DFT (r2SCAN) run on monoclinic AgBaF₄ in C2/c finished: hole effective mass along [001] = 3.0 m₀, hole effective mass along the b axis = 6.2 m₀
r2SCAN+rVV10 with HSE06 band edges run on rock-salt PbSe, erbium substituting for lead, at the allowed chemical potentials that minimize its formation energy (remark: further charges may be stable) finished: defect formation energy at the valence band maximum (q = +1) = -0.68 eV, defect formation energy at the valence band maximum (q = 0) = 0.04 eV